Simulation summary

When monoclinic Lu2NbO5(OH) (Pc, No. 7) is calculated with r2SCAN meta-GGA, the volume of the unit cell is 446.0 Å³, the number of atoms in the cell is 40 and the volume per atom is 11.15 Å³.
We ran SevenNet-0 (machine-learned potential) on triclinic silver gold mercury oxide Ag3AuHg2O8 (P-1, No. 2) and found that its volume of the unit cell (Z = 1) is 193.7 Å³ and its volume per atom is 13.83 Å³.